Calculated properties

HSE06 with spin–orbit coupling predicts that negative charge carriers (e⁻) in NbSeCl<sub>3</sub> (P2/c) has a 300 K Seebeck coefficient when doped to 1e+18 carriers per cubic centimeter of -585 μV K⁻¹, a 300 K Seebeck coefficient when doped to 1e+19 carriers per cubic centimeter of -388 μV K⁻¹, a 300 K Seebeck coefficient when doped to 1e+20 carriers per cubic centimeter of -204 μV K⁻¹ and a 300 K Seebeck coefficient when doped to 1e+21 carriers per cubic centimeter of -62 μV K⁻¹. r2SCAN with spin–orbit coupling gives negative charge carriers (e⁻) in SrMg<sub>2</sub>BiSb (P3m1) (remark: The undoped crystal's own electrons and holes change the coefficient by 10 μV/K or more up to 10¹⁸ per cm³ at 900 K, and the second set's often at heavier doping and lower temperature too. Those values hang on the gap, and on giving electrons and holes the same relaxation time. r2SCAN usually makes a gap too narrow. HSE06 gives these bands a gap of 0.86 eV) a 300 K Seebeck coefficient when doped to 1e+18 carriers per cubic centimeter of -517 μV K⁻¹, a 300 K Seebeck coefficient when doped to 1e+19 carriers per cubic centimeter of -321 μV K⁻¹, a 300 K Seebeck coefficient when doped to 1e+20 carriers per cubic centimeter of -143 μV K⁻¹ and a 300 K Seebeck coefficient when doped to 1e+21 carriers per cubic centimeter of -36 μV K⁻¹. HSE06 with spin–orbit coupling gives negative charge carriers (e⁻) in B2 TiOs (Pm-3m) a 300 K Seebeck coefficient when doped to 1e+18 carriers per cubic centimeter of -1 μV K⁻¹, a 300 K Seebeck coefficient when doped to 1e+19 carriers per cubic centimeter of -1 μV K⁻¹, a 300 K Seebeck coefficient when doped to 1e+20 carriers per cubic centimeter of -1 μV K⁻¹ and a 300 K Seebeck coefficient when doped to 1e+21 carriers per cubic centimeter of -1 μV K⁻¹. HSE06 with spin–orbit coupling predicts that holes in Ni2In-type CaH2 (P63/mmc) has a 300 K Seebeck coefficient when doped to 1e+18 carriers per cubic centimeter of 394 μV K⁻¹, a 300 K Seebeck coefficient when doped to 1e+19 carriers per cubic centimeter of 202 μV K⁻¹ and a 300 K Seebeck coefficient when doped to 1e+20 carriers per cubic centimeter of 57 μV K⁻¹. HSE06 with spin–orbit coupling predicts that negative charge carriers (e⁻) in SrSn<sub>4</sub>Te<sub>5</sub> (Immm) has a 300 K Seebeck coefficient when doped to 1e+18 carriers per cubic centimeter of -334 μV K⁻¹, a 300 K Seebeck coefficient when doped to 1e+19 carriers per cubic centimeter of -182 μV K⁻¹, a 300 K Seebeck coefficient when doped to 1e+20 carriers per cubic centimeter of -88 μV K⁻¹ and a 300 K Seebeck coefficient when doped to 1e+21 carriers per cubic centimeter of -39 μV K⁻¹. HSE06 with spin–orbit coupling gives negative charge carriers (e⁻) in Sn(SeO<sub>3</sub>)<sub>2</sub> (P2<sub>1</sub>/c) a 300 K Seebeck coefficient when doped to 1e+18 carriers per cubic centimeter of -555 μV K⁻¹, a 300 K Seebeck coefficient when doped to 1e+19 carriers per cubic centimeter of -359 μV K⁻¹, a 300 K Seebeck coefficient when doped to 1e+20 carriers per cubic centimeter of -175 μV K⁻¹ and a 300 K Seebeck coefficient when doped to 1e+21 carriers per cubic centimeter of -48 μV K⁻¹. HSE06 with spin–orbit coupling predicts that negative charge carriers (e⁻) in LiSr<sub>3</sub>TaO<sub>6</sub> (R-3c) has a 300 K Seebeck coefficient when doped to 1e+18 carriers per cubic centimeter of -626 μV K⁻¹, a 300 K Seebeck coefficient when doped to 1e+19 carriers per cubic centimeter of -428 μV K⁻¹, a 300 K Seebeck coefficient when doped to 1e+20 carriers per cubic centimeter of -238 μV K⁻¹ and a 300 K Seebeck coefficient when doped to 1e+21 carriers per cubic centimeter of -85 μV K⁻¹. HSE06 with spin–orbit coupling gives electrons in Ba2YAuO6 (Fm-3m) a 300 K Seebeck coefficient when doped to 1e+18 carriers per cubic centimeter of -648 μV K⁻¹, a 300 K Seebeck coefficient when doped to 1e+19 carriers per cubic centimeter of -450 μV K⁻¹, a 300 K Seebeck coefficient when doped to 1e+20 carriers per cubic centimeter of -252 μV K⁻¹ and a 300 K Seebeck coefficient when doped to 1e+21 carriers per cubic centimeter of -85 μV K⁻¹. HSE06 with spin–orbit coupling gives negative charge carriers (e⁻) in Ag<sub>2</sub>MgScF<sub>7</sub> (Imm2) a 300 K Seebeck coefficient when doped to 1e+18 carriers per cubic centimeter of -430 μV K⁻¹, a 300 K Seebeck coefficient when doped to 1e+19 carriers per cubic centimeter of -237 μV K⁻¹ and a 300 K Seebeck coefficient when doped to 1e+20 carriers per cubic centimeter of -82 μV K⁻¹. HSE06 with spin–orbit coupling predicts that negative charge carriers (e⁻) in Ca<sub>3</sub>SbAs (Pmmn) has a 300 K Seebeck coefficient when doped to 1e+18 carriers per cubic centimeter of -413 μV K⁻¹, a 300 K Seebeck coefficient when doped to 1e+19 carriers per cubic centimeter of -228 μV K⁻¹, a 300 K Seebeck coefficient when doped to 1e+20 carriers per cubic centimeter of -128 μV K⁻¹ and a 300 K Seebeck coefficient when doped to 1e+21 carriers per cubic centimeter of -51 μV K⁻¹. r2SCAN with spin–orbit coupling predicts that holes in the valence band of CaScO(AsO<sub>4</sub>) (C2/c) has a 300 K Seebeck coefficient when doped to 1e+18 carriers per cubic centimeter of 716 μV K⁻¹, a 300 K Seebeck coefficient when doped to 1e+19 carriers per cubic centimeter of 517 μV K⁻¹, a 300 K Seebeck coefficient when doped to 1e+20 carriers per cubic centimeter of 320 μV K⁻¹ and a 300 K Seebeck coefficient when doped to 1e+21 carriers per cubic centimeter of 120 μV K⁻¹. r2SCAN with spin–orbit coupling gives holes in TlTbTe2 (R-3m) (remark: The undoped crystal's own electrons and holes change the coefficient by 10 μV/K or more up to 10¹⁸ per cm³ at 900 K, and the second set's often at heavier doping and lower temperature too. Those values hang on the gap, and on giving electrons and holes the same relaxation time. r2SCAN usually makes a gap too narrow. In the DFT code and without spin-orbit coupling, HSE06 gives these bands a gap of 0.94 eV) a 300 K Seebeck coefficient when doped to 1e+18 carriers per cubic centimeter of 286 μV K⁻¹, a 300 K Seebeck coefficient when doped to 1e+19 carriers per cubic centimeter of 116 μV K⁻¹ and a 300 K Seebeck coefficient when doped to 1e+20 carriers per cubic centimeter of 34 μV K⁻¹.